Simulation summary

According to the study of a defect (r2SCAN, against HSE06's band edges), the Li interstitial in Al5Rh3O12 (aluminum rhodium oxide) (R3) has a ΔHf of the defect at EF = E_VBM + Eg/2 in its most favorable growth limit of 2.14 eV and an interstitial formation energy at mid-gap (elemental reference) of -1.01 eV.